Within LDA, rhombohedral CdPb3Se3Te [R3m, rhombohedral] is found to have a volume of the unit cell (hexagonal axes) of 711.3 Å³ and a number of formula units Z of 3. PbCaTa2O6 [I-42m] was studied in PBE, where its unit cell volume (Z = 2) equals 263.6 Å³. orthorhombic Y2Ru2Ga [Immm, orthorhombic] was studied in r2SCAN, where its unit-cell volume (10 atoms) equals 199.8 Å³. Within r2SCAN, AlB [R-3m] is found to have a volume of the conventional unit cell (hexagonal axes) of 126.6 Å³ and a number of formula units Z of 6. cubic K6CaSi8 [Pa-3, cubic] was studied in r2SCAN, where its unit-cell volume equals 2146 Å³ and its number of formula units Z equals 4. Within r2SCAN, Ba3SSe2 [Immm] is found to have a unit cell volume (12 atoms) of 425.6 Å³. Within r2SCAN, tetragonal Mg3CoAu2 [P4/mmm, tetragonal] is found to have a cell volume V (Z = 1) of 96.09 Å³. Within r2SCAN, tetragonal ZrGa [I4_1/amd, tetragonal] is found to have a unit-cell volume of 307.2 Å³, a number of formula units Z of 8 and a volume per atom of 19.20 Å³. Within HISS, orthorhombic La3HfSc2Ga6 [Cmmm, orthorhombic] is found to have a unit-cell volume of 535.9 Å³, a number of formula units Z of 2 and a volume per atom of 22.33 Å³. Within MACE-MPA-0 (machine-learned potential), rhombohedral TaNbRuCo3 [R3m, rhombohedral] is found to have a unit cell volume (hexagonal axes, Z = 3) of 242.3 Å³. Within LDA, trigonal RbLiGeF6 [P312, trigonal] is found to have a unit-cell volume of 127.0 Å³ and a number of formula units Z of 1. RuTe2 [Pa-3] was studied in r2SCAN, where its volume of the unit cell (Z = 4) equals 266.8 Å³. Within r2SCAN, monoclinic Ca2PtGeP4 [P2/c, monoclinic] is found to have a unit cell volume (32 atoms) of 664.6 Å³. orthorhombic TiIrO4 [Pmmm, orthorhombic] was studied in r2SCAN, where its unit-cell volume equals 126.6 Å³ and its number of atoms in the cell equals 12. Within PET-MAD-S 1.6+D3(BJ) (machine-learned potential), orthorhombic PbZrO3 [Amm2, orthorhombic] is found to have a unit cell volume of 145.0 Å³, a number of formula units Z of 2 and a volume per atom of 14.50 Å³. monoclinic Ga2Se2S [Cm, monoclinic] was studied in r2SCAN+rVV10, where its cell volume V equals 444.4 Å³, its number of atoms in the cell equals 20 and its volume per atom equals 22.22 Å³.